formula  symmetry  system  theory  result
SrCa₄Sn₁₅ intermetallic  P4/mmm  -  r2SCAN meta-GGA  partial DOS of Sr 4d states at EF per eV and Sr atom 0.19; partial DOS of Ca 3d states at EF per eV and Ca atom 0.18; partial DOS of Sn 5s states at EF per eV and Sn atom 0.027; partial DOS of Sn 5p states at EF per eV and Sn atom 0.21
ZnRuPt₃ intermetallic  P2/c  2/2 superlattice  DFT (PBEsol)  ΔHf -0.1 eV per atom